Computed values

hexagonal Sn4C2TeSe (No. 187) was studied in HSE06, where its formation energy from the elements equals 0.71 eV/atom.
Within r2SCAN, trigonal Pt2CoSi6 (No. 164) is found to have a density of states within about 0.2 eV of the Fermi energy of 0.162 states/eV per atom.
SiO2(01-11) (P3_221)/AlSb(110) (F-43m) was studied in r2SCAN+rVV10, where its minimum atom–atom distance between film and substrate equals 1.74 angstrom.
When La2SiO5 (P21/c) is measured, the optical gap is 4.94 eV (undoped, indirect Tauc plot, diffuse reflectance). Within HSE06, monoclinic lanthanum monosilicate is found to have a computed E_gap of 6.23 eV.
tetragonal Y4AsSe3 (No. 139) was studied in r2SCAN, where its visible light transmittance of a 10 nm film equals 85 %, its hyperbolic spectral bandwidth Δ(ħω) equals 0.00 eV and its interband ε2 averaged over 800–2500 nm equals 7.1.
Within HSE06, tetragonal B2PAs (No. 122) is found to have a computed direct gap Eg,dir of 2.087 eV.
Within r2SCAN+rVV10, Pnma Mg2SiO4(101) on P63mc ZnO(10-10) is found to have a work per unit area to separate the interface into two free surfaces of 1.72 J/m2, a minimum atom–atom distance between film and substrate of 1.89 angstrom and an interface dipole Δ of -1.61 eV.
Within r2SCAN+rVV10, MoO2(100) (P4_2/mnm)/Hf2Si(101) (I4/mcm) is found to have a work per unit area to separate the interface into two free surfaces of 3.57 J/m2, a minimum atom–atom distance between film and substrate of 2.04 angstrom and a contact potential difference Φ(MoO2) − Φ(Hf2Si) of 2.86 eV.
Within r2SCAN+rVV10, rhombohedral TiCu3Te3Se (No. 160) (remark: metallic, and in good metals electrons carry most of the heat) is found to have a ratio of bulk to shear moduli (K/G) of 2.81, a longitudinal acoustic velocity of 2.93 km s⁻¹, a shear wave velocity of 1.44 km s⁻¹, a Debye-averaged speed of sound of 1.62 km s⁻¹, a θ_Debye of 166 K and a minimum lattice contribution to the thermal conductivity of 0.39 W/m-K.
Within r2SCAN, Sc3Cu6Ga5 (Immm) is found to have a hyperbolic spectral bandwidth Δ(ħω) of 0.00 eV and an interband ε2 averaged over 800–2500 nm of 42.
Within r2SCAN, orthorhombic MnMo5Ta6(011) (No. 71) (terminated by Mn over Ta and, on the other side, terminated by Ta over Mo, Ta, Mo and Ta) is found to have a γ_avg of 3.09 J/m2 and an isotropic part of the mean tensile surface stress of 2.3 N/m.
Within r2SCAN, tetragonal Al3GaAu4La2 (No. 115) (remark: metallic, and in good metals electrons carry most of the heat) is found to have a ratio of bulk to shear moduli (K/G) of 2.59, a longitudinal acoustic velocity of 4.01 km s⁻¹, a shear wave velocity of 2.02 km s⁻¹, a Debye-averaged speed of sound of 2.27 km s⁻¹, a θ_Debye of 246 K and a minimum lattice contribution to the thermal conductivity of 0.59 W/m-K.
Within isotropic Eliashberg theory in PBEsol, monoclinic Zn2Ni4CoSi8 (No. 12) is found to have a superconducting critical temperature Tc from the isotropic Eliashberg equations of 0.5 K.
trigonal Hg2LiK3F9 (No. 164) was studied in r2SCAN, where its main component Vzz of the EFG tensor at Li equals -0.01 ×10²¹ V/m².
Within r2SCAN, orthorhombic GaPdDy (No. 62) is found to have a λ of 0.55, a percentage of the electron-phonon coupling constant λ from the three lowest branches of 32 %, a superconducting transition temperature neglecting 4f magnetic moments of 1.1 K, a superconducting transition temperature from an anisotropic calculation without 4f moments of 1.1 K, a superconducting transition temperature from the McMillan equation without 4f moments of 1.2 K and a superconducting Tc^AD with 4f magnetism ignored of 1.3 K.
Within r2SCAN+rVV10 with HSE06 band edges, RuSi(100) (P2_13) on ScAlN2(010) (Pmc2_1) [wurtzite (10-10)], lattice match 3 is found to have a valence-band edge of RuSi above that of ScAlN2 of 1.81 eV and a conduction-band edge of RuSi above that of ScAlN2 of -1.71 eV.
Hf2ZnGe2 (C2/m) was studied in r2SCAN, where its interband ε2 averaged over 800–2500 nm equals 39.
Within r2SCAN, tetragonal Sn4Zn3MgCa2 (No. 115) is found to have a main component Vzz of the EFG tensor at Ca of 0.91 ×10²¹ V/m², an asymmetry parameter of the electric field gradient at Ca of 0.42, an abs(CQ) for Ca of 0.899 MHz, a highest-frequency Ca NQR line of 0.189 MHz, a main component Vzz of the EFG tensor at Mg of -0.82 ×10²¹ V/m² and an asymmetry parameter of the electric field gradient at Mg of 0.00.
V2Mo4Ga3C3 (C2/c) was studied in r2SCAN, where its average volume per atom equals 12.7 Å^3/atom.
monoclinic K2Sb4S7 (No. 15) (for T = 300 K) was studied in r2SCAN+rVV10, where its κL along a equals 0.70 W/m-K, its κL along b equals 0.55 W/m-K and its lattice thermal conductivity κl in the c direction equals 0.77 W/m-K.
Within r2SCAN+rVV10, monoclinic UMg2Tl2S6 (No. 12) is found to have a per-atom electron population of the occupied Tl(6s) states of 1.9, a DOS-weighted average of E − E_VBM over occupied Tl 6s states of -3.69 eV, a per-atom electron population of the occupied Tl(6p) states of 0.9, a per-atom electron population of the occupied U(6d) states of 2.9, a per-atom electron population of the occupied U(5f) states of 2.8 and a DOS-weighted average of E − E_VBM over occupied U 5f states of -1.07 eV.
Within r2SCAN + SOC, n-type conduction in triclinic Zn7Ba2F18 (No. 2) is found to have a thermopower at 900 K for a doping level of 1e+18 cm⁻³ of -547 uV/K, a thermopower at 900 K for a doping level of 1e+19 cm⁻³ of -350 uV/K and a thermopower at 900 K for a doping level of 1e+20 cm⁻³ of -166 uV/K.
LuGe (Cmcm) was studied in r2SCAN, where its ρ equals 9.76 g/cm3, its decomposition energy (negative if stable) equals -24 meV atom⁻¹, its crystal binding energy relative to isolated atoms equals 4.96 eV/atom and its density of states at the Fermi energy equals 0.39 per eV per atom.
Within r2SCAN, VCo (Pm-3m) is found to have a V local moment of 0.48 Bohr magnetons and a Co local moment of 1.56 Bohr magnetons.
triclinic C16H24CoN2O14S2 (No. 2) was studied in r2SCAN+rVV10 shifted to the HSE06 gap, where its computed E_onset − Eg equals 0.69 eV, its threshold energy for direct absorption of 10 per micrometer equals 3.24 eV, its direct contribution to the absorption coefficient at 589 nm equals 0.00 per μm and its ideal solar cell efficiency η (thickness L = 0.5 μm, direct absorption) equals 4.3 %.
monoclinic Cd4Hg2S2Te3Se (No. 8) was studied in PET-OMat-S+D3(BJ) (machine-learned potential), where its bulk elastic modulus equals 45 GPa.
Cs3PbBi2 (Ibam) was studied in r2SCAN+rVV10, where its reflectivity at 450 nm equals 39 %, its reflectivity at 550 nm equals 36 %, its reflectivity at 633 nm equals 34 % and its reflectivity at 650 nm equals 33 %.
monoclinic ordered Hg0.5Zn0.5S (No. 8) was studied in GW (G₀W₀@r2SCAN), where its computed E_gap equals 1.61 eV.
Pd5Au (C2/m) was studied in r2SCAN, where its palladium 4d density of states at the Fermi energy per eV per palladium atom equals 1.28 and its gold 5d density of states at the Fermi energy per eV per gold atom equals 0.35.
Within MS-PBEl, the (11-20) surface of NbIrCo (P63/mmc) (8.4 Å film) is found to have a density of states within about 0.2 eV of the Fermi energy of 0.842 states/eV per atom.
orthorhombic RhZrGe (No. 62) was studied in r2SCAN, where its DOS at the Fermi level equals 0.62 per eV per atom.
cubic AlCo2Mo (No. 225) (↑↓↑↓ spin order) was studied in PBEsol, where its average nearest-neighbor distance equals 2.518 angstrom.